{"formula": "ilmenite-type ZnSnO3", "sg": "R-3", "case": "at 600 K", "xc": "r2SCAN", "median free path of the heat carriers [nm]": 18, "median group velocity vg of the heat carriers [km/s]": 3.2, "median relaxation time τ of the heat carriers [ps]": 4.6}
{"formula": "V₃SCl₇", "sg": "Cm", "xc": "r²SCAN+U+rVV10", "largest magnetic moment from the spin density integrated over an atomic sphere [μB]": 1.71}
{"formula": "ScFePt₆", "sg": "P4/mmm", "xc": "r2SCAN", "spectral position of the reflectivity minimum [nm]": 420, "reflectance at the local minimum of the reflection spectrum [%]": 60}
{"formula": "(011)-oriented LiB₁₃C₂ surface", "sg": "Imma", "case": "terminated by Li over 2 B, from the bulk band edges", "xc": "HSE06", "conduction band minimum below the vacuum level [eV]": 2.5}
{"formula": "NiPt4CuGa2", "sg": "P4/mmm", "xc": "r2SCAN", "4s-projected electron count per Ga site in the occupied bands": 1.2, "centre of gravity of the occupied Ga 4s states with respect to the Fermi energy [eV]": -7.88, "4p-projected electron count per Ga site in the occupied bands": 2.4, "centre of gravity of the occupied Ga 4p states with respect to the Fermi energy [eV]": -4.80}
{"formula": "Ca₂₃HgSb₈(BO₃)₈", "sg": "P1", "xc": "r²SCANh", "calculated bandgap [eV]": 1.1}
{"formula": "CuV2O6", "sg": "I-42d", "case": "(101) surface", "xc": "r2SCAN", "remark": "may be polar", "surface formation energy [J/m²]": 0.5}
{"formula": "MgZnTeSe", "sg": "Pca21", "case": "temperature: 900, bands: hse06, carriers: electrons, doping: 19", "xc": "perturbation theory (r²SCAN)", "AMSET input high-frequency relative permittivity": 5.8}
{"formula": "Na₃NdSc₂Te₆", "sg": "C2/m", "case": "Na-on-Nd antisite", "xc": "r²SCAN+rVV10 with HSE06 band edges", "remark": "further charges may be stable; 4f levels left out", "(2−/1−) double acceptor level above the valence band [eV]": 0.15, "(2−/1−) double acceptor level below the conduction band [eV]": 1.37}
{"formula": "Ca₂RuZnN", "sg": "P4/mmm", "xc": "r2SCAN", "R(450 nm) [%]": 62, "R(550 nm) [%]": 62, "R(633 nm) [%]": 59, "R(650 nm) [%]": 59}
{"formula": "MnSc₂HfS₆", "sg": "R3", "xc": "r2SCAN", "m*_DOS (electrons) [m_0]": 6.1, "Nc at 300 K [cm^-3]": 3.8e+20, "separation between the lowest conduction band and the next one of the same spin [eV]": 0.02, "effective hole mass [m_0]": 3.3, "hole DOS mass mdh [m_0]": 4.7, "300 K effective density of valence-band states NV [cm^-3]": 2.6e+20}
{"formula": "LaRh₂B₂N", "sg": "I4/mmm", "xc": "PBEsol", "volume per atom [Å³/atom]": 12}